We ran r²SCAN+rVV10 with HSE06 band edges on Li on Hg's site in Cu2HgSnTe2Se2 in C2 and found that its (0/−) acceptor level above the valence band is 0.04 eV and its (0/−) acceptor level below the conduction band is 0.33 eV.
We ran HSE06 hybrid DFT on N-site S (S_{N}) in BaZrN₂ in P4/nmm (direct coordinates 0.25 0.25 0.68, Wyckoff symbol 2c) and found that its (+/0) donor level above the valence band is 2.07 eV and its (+/0) donor level below the conduction band is 0.00 eV.
When a vacant O site (Vac_{O}) in Sr₆Pd₅O₁₅ in C2 (direct coordinates 0.14 0.85 0.85, Wyckoff symbol 4c) is calculated with HSE06 hybrid DFT, the (+/0) donor level above the valence band is 0.69 eV, the (+/0) donor level below the conduction band is 1.86 eV, the (0/−) acceptor level above the valence band is 1.53 eV and the (0/−) acceptor level below the conduction band is 1.02 eV.
We ran PBE0 on Hf-site Ti next to Hf-site Ca (Ti_{Hf}–Ca_{Hf}) in monoclinic HfO₂ in P2₁/c (remark: the host may rearrange around Ca_Hf–Ti_Hf(+2); the host may rearrange around Ca_Hf–Ti_Hf(+1)) and found that its (2+/+) double donor level above the valence band is 0.63 eV.